Simulation summary

We ran r2SCAN on CoHfGe (Pnma) (+2.4% biaxial strain in the (001) plane) and found that its maximum first-shell bond length around cobalt is 2.455 Å and its ε⊥ (normal to the (001) plane) is -2.097 %.